First-principles data

crystal; space group; case; functional; mean isomer shift against CaSnO3 or SnO2 [mm/s]
SrNiRhSn2; P4/nmm; 119Sn Mössbauer spectrum; r²SCAN; 1.77